Pd$_{4}$Ba$_{3}$P$_{4}$ [C2/m] by r2SCAN → mean interband ε2 from 800 to 2500 nm 19
La$_3$IrBiO [P2$_1$/m] by r²SCAN+rVV10 → mean interband ε2 from 800 to 2500 nm 11
Ag$_{5}$Zr$_{4}$ [I4/mmm] by r2SCAN → mean interband ε2 from 800 to 2500 nm 40
AgRu$_{4}$Hf$_{5}$ [P4/mmm] by r2SCAN → mean interband ε2 from 800 to 2500 nm 32
Cu$_{3}$PtSr$_{2}$Sb$_{4}$ [P$\bar{4}$m2] by r2SCAN → mean interband ε2 from 800 to 2500 nm 30
Rh$_{3}$LaBAs [Cmcm] by r2SCAN → mean interband ε2 from 800 to 2500 nm 25
IrRhBaSb$_{2}$ [I$\bar{4}$m2] by r²SCAN+rVV10 → mean interband ε2 from 800 to 2500 nm 20
Al$_{2}$GaZnLa [I$\bar{4}$m2] by r2SCAN → mean interband ε2 from 800 to 2500 nm 45